Calculated properties

r²SCAN+rVV10 shifted to the HSE06 gap predicts that Rb2Gd2Te3S (P3m1) has a computed absorption onset relative to the band gap of 0.55 eV, a lowest photon energy with direct absorption coefficient α_dir ≥ 10 μm⁻¹ of 2.67 eV, an absorption coefficient at 589 nm from direct transitions of 0.38 per μm and a theoretical maximum power conversion efficiency of a 0.5 μm thick solar cell from direct absorption of 15.4 %. r²SCAN+rVV10 shifted to the HSE06 gap gives NaSbTe2 (R-3m) a computed absorption onset relative to the band gap of 0.35 eV, a lowest photon energy with direct absorption coefficient α_dir ≥ 10 μm⁻¹ of 1.65 eV, an absorption coefficient at 589 nm from direct transitions of 31 per μm and a theoretical maximum power conversion efficiency of a 0.5 μm thick solar cell from direct absorption of 23.0 %. r²SCAN+rVV10 shifted to the HSE06 gap gives hexagonal zinc telluride (P6₃mc) a computed absorption onset relative to the band gap of 0.04 eV, a lowest photon energy with direct absorption coefficient α_dir ≥ 10 μm⁻¹ of 3.40 eV, an absorption coefficient at 589 nm from direct transitions of 0.00 per μm and a theoretical maximum power conversion efficiency of a 0.5 μm thick solar cell from direct absorption of 14.4 %. r²SCAN shifted to the HSE06 gap gives trigonal protactinium plutonium vanadium oxide (PaPuVO₆) (P3̄1c) a computed absorption onset relative to the band gap of 0.03 eV, a lowest photon energy with direct absorption coefficient α_dir ≥ 10 μm⁻¹ of 1.61 eV, an absorption coefficient at 589 nm from direct transitions of 57 per μm and a theoretical maximum power conversion efficiency of a 0.5 μm thick solar cell from direct absorption of 32.1 %.